First-principles data

HgCu2GeSe2S2 (Fmm2, #42) / DFT-r2SCAN / S quadrupolar coupling magnitude 18.8 MHz / maximum sulfur nuclear quadrupole resonance (NQR) frequency 9.48 MHz
AlPd2La5 (I4/mcm, #140) / DFT-r2SCAN / Al quadrupolar coupling magnitude 0.969 MHz / maximum aluminum nuclear quadrupole resonance (NQR) frequency 0.291 MHz
In2ZnBa5 (Pbam, #55) / DFT-r2SCAN / In quadrupolar coupling magnitude 138 MHz / maximum indium nuclear quadrupole resonance (NQR) frequency 21.5 MHz
Mn2KCs3Br8 (P-3m1, #164) / r2SCAN+U+rVV10 / Mn quadrupolar coupling magnitude 25.9 MHz / maximum manganese nuclear quadrupole resonance (NQR) frequency 7.78 MHz